| formula | symmetry | method | remark | result |
|---|---|---|---|---|
| L11 PtCu | - | PBE | - | unit cell volume (hexagonal axes) 83.98 Å³; number of atoms in the cell 6 |
| RbInBr2 | C2/c | MACE-MPA-0 (machine-learned potential) | doubtful: it relaxed to a cell whose proportions differ from the given one's by over 8% | unit cell volume 674.7 Å³; number of formula units Z 4 |
| Sr2BiNbO6 | P4/mmm | SevenNet-l3i5 (machine-learned potential) | - | unit cell volume (10 atoms) 156.2 Å³ |
| BaZrWN4 | P21/m | HSE06 | - | unit cell volume (14 atoms) 238.4 Å³ |
| LaPdGa | Pnma | r2SCAN | - | unit cell volume 260.8 Å³; number of atoms in the cell 12; volume per atom 21.73 Å³ |
| ZnInGaSe2STe | P1 | HISS | - | unit cell volume (Z = 1) 186.7 Å³; volume per atom 26.67 Å³ |
| ZrPdPb2 | P4/nmm | PET-MAD-S 1.6 (machine-learned potential) | - | unit cell volume (Z = 2) 180.3 Å³ |
| CsAlSe2 | C2/c | SevenNet-l3i5+D3(BJ) (machine-learned potential) | - | unit cell volume 543.5 Å³; number of atoms in the cell 16 |
| Ta8Rh2GaSn | P422 | optPBE-vdW | - | unit cell volume (Z = 1) 215.3 Å³; volume per atom 17.94 Å³ |
| Cd8Se5Te3 | P3m1 | Stillinger-Weber (force field) | - | unit cell volume (16 atoms) 479.1 Å³ |
| La2Pt2GaGe5 | Amm2 | r2SCAN | - | unit cell volume 404.7 Å³; number of atoms in the cell 20 |
| C13H11Cl2CuN3OS | P-1 | r2SCAN+rVV10 | - | unit cell volume (64 atoms) 708.5 Å³ |
| Na2ZnSn2S6 | Fdd2 | HSE06 | - | unit cell volume 2301 Å³; number of formula units Z 8 |
| WSiGe | Amm2 | r2SCAN | - | unit cell volume 174.3 Å³; number of formula units Z 4; volume per atom 14.52 Å³ |
| Ca2LaNbN4 | Cm | r2SCAN | - | unit cell volume 253.1 Å³; number of atoms in the cell 16 |
| Ti3W3Al2C4 | P-3m1 | PBE | - | unit cell volume 148.9 Å³; number of formula units Z 1; volume per atom 12.41 Å³ |
| V4Au | I4/m | PET-OMAD-S (machine-learned potential) | - | unit cell volume 135.8 Å³; number of atoms in the cell 10 |
| Hf3Nb2C3N2 | I4/mmm | PBEsol | - | unit cell volume (20 atoms) 228.8 Å³ |
| Cd2Si2PSbAs2 | C2 | SevenNet-l3i5 (machine-learned potential) | - | unit cell volume 407.2 Å³; number of formula units Z 2 |
| Na3SbS4 | I-43m | PET-OMat-S (machine-learned potential) | - | unit cell volume 381.1 Å³; number of atoms in the cell 16 |
| CsRbMg3SiAs4 | P2 | r2SCAN | - | unit cell volume 279.5 Å³; number of formula units Z 1 |
| SrCuNiAs2 | I-4m2 | PBEsol | - | unit cell volume 176.4 Å³; number of formula units Z 2 |
| BeCu3S4 | P-43m | HSE03+SOC | - | unit cell volume 133.5 Å³; number of atoms in the cell 8 |
| TiF2 | Fm-3m | PBEsol | - | unit cell volume 132.2 Å³; number of atoms in the cell 12 |